formula & symmetry & case & theory & result & experiment \\
\hline
Ni3Zr4S8 & Cm & - & r²SCAN & shear modulus of elasticity 52 GPa; Young's modulus (Y) 133 GPa & - \\
NaVCl$_3$ & No. 63 & - & r²SCAN & max. atomic moment 2.37 μB; saturation magnetisation μ_0M_s 0.00 T; energy by which FM order is favored over the best competing order -162 meV per magnetic atom & - \\
KLiBe$_2$F$_6$ & No. 1 & - & r2SCAN+rVV10 & volume 12.2 Å³ per atom & - \\
TaGe2 & P6222 & (0001) surface, 13.6 Å film & PBE & workfunction 4.37 eV & - \\
PbLuAuSe$_3$ & No. 12 & - & rev-vdW-DF2 & calculated band gap 1.05 eV & - \\
rocksalt ScSb & No. 225 & - & r²SCAN & net magnetic moment μ 0.00 Bohr magnetons per atom & - \\
MgHgSeTe & No. 160 & - & PBEsol & bulk elastic modulus 42 GPa & - \\
BaInSnH & No. 156 & - & r2SCAN with independent particles and G0W0's gap, where absorption reaches 1 per μm & photon energy at which the absorption coefficient reaches 1 μm⁻¹ 0.86 eV & - \\
K2NiP2 & Cmcm & - & r²SCAN & density 2.87 g/cm3; E$_{hull}$ (compound itself excluded from the hull) 233 meV/atom; E$_{coh}$ per atom 2.98 eV per atom; DOS(E$_F$) 0.65 per eV per atom & - \\
Gd$_6$NiAl$_2$ & No. 71 & - & r²SCAN & density 7.21 g/cm3; E$_{hull}$ (compound itself excluded from the hull) 50 meV/atom; E$_{coh}$ per atom 4.25 eV per atom; DOS(E$_F$) 0.65 per eV per atom & - \\
BaLaMgTaO$_6$ & No. 216 & - & r²SCAN & formation enthalpy -3.33 eV per atom & - \\
NiBi$_6$Br & No. 12 & - & r2SCAN+rVV10 & calculated band gap 0.00 eV & - \\
MnO & No. 136 & - & r²SCAN & density 4.36 g/cm3; E$_{hull}$ (compound itself excluded from the hull) 34 meV/atom; E$_{coh}$ per atom 4.90 eV per atom & MnO (Fm-3m): cohesive energy 219 kcal/mol (six-coordinate structure); MnO (rocksalt, Fm-3m): density 5.45 g/cm³ \\
RaAg2CdSb2 & P21/m & - & r2SCAN+rVV10 & density 7.90 g/cm3; E$_{hull}$ (compound itself excluded from the hull) 47 meV/atom; E$_{coh}$ per atom 2.93 eV per atom; DOS(E$_F$) 0.21 per eV per atom & - \\
FeSi-type PtGa & - & - & PBEsol & volume 14.7 Å³ per atom & - \\
Cd$_2$AsI & No. 156 & 2D slab, 2L & HSE06 & calculated smallest valence-to-conduction band gap at the same k-point 0.586 eV & - \\